When Ge16Te63Se21 glass is calculated with r2SCAN+rVV10 (remark: a learned potential made the glass; its conductivities tend to be high), the Cahill-Watson-Pohl minimum thermal conductivity at T = 300 K is 0.23 W/(m·K), the Cahill–Pohl κ_min in the high-temperature limit is 0.23 W/(m·K), the longitudinal elastic wave speed is 2.10 km s⁻¹ and the transverse acoustic velocity is 1.12 km s⁻¹.

We ran DFT (r2SCAN) on the inner-shell 1s electrons of N atoms in AlN3Ti4 MAX phase (reference: TiN, in space group 225) and found that its E_B referred to the Fermi level is 397.41 eV, its XPS chemical shift is 0.24 eV, its initial-state CLS is 0.10 eV and its screening contribution to the core-level shift is 0.14 eV.

When CsI2Rb (space group P4/mmm) is calculated with r2SCAN+rVV10, the size of the Rb NMR quadrupolar coupling C_Q is 1.42 MHz, the highest zero-field quadrupole resonance frequency of the Rb nuclei is 0.711 MHz, the principal component of the electric field gradient at the iodine site is 0.092 ×10²¹ V/m², the electric field gradient asymmetry η at the iodine nucleus is 0.00, the size of the I NMR quadrupolar coupling C_Q is 1.53 MHz and the highest zero-field quadrupole resonance frequency of the I nuclei is 0.458 MHz.

We ran DFT (PBEsol) on NaAgGa2S2Te2 (space group C2) (on the lattice of NaAgAl2S2Te2) and found that its lowest optical phonon frequency at Γ (imaginary shown as negative) is 39.07 1/cm.